DFT results

Compound, Symmetry, Method, Remark, Net moment per formula unit [μB]
CrSeI, #216, r²SCAN, -, 3.0
LaVGe3, #194, GGA-PBEsol, -, 0.00
SrY4Mg5, P4/mmm, r²SCAN, the magnetic order is undecided, 0.31
RuSi15C16, #8, r²SCAN, -, 0.00
Mn2GeSe4, #121, r²SCAN, doubtful: it relaxed to a cell whose proportions differ from the given one's by over 8%, 0.00
Tl2Pb4Mg3Ge4S16, #122, HSE06, -, 0.00
Mg4Co7As6, #229, GGA-PBE, -, 0.00
HfCrSi2C4, #156, r2SCAN+SOC, another spin order may be lower, 2.00
CuMnFeO4, P4122, r2SCAN+U, -, 2.00
PdIrSe2, P42/m, r²SCAN, -, 0.00
BaLa2O4, #160, HSE06, -, 0.00
Ba2Rh3Ir, #166, GGA-PBEsol, -, 0.00
Mn3Si2, #166, SCAN+rVV10, another spin order may be lower, 7.60
tin sesquioxide, #29, r2SCAN+rVV10, -, 0.00
Sc3CuO, #63, r²SCAN, -, 0.00
CsTmZnTe3, #63, r²SCAN, 4f moments left out, 0.00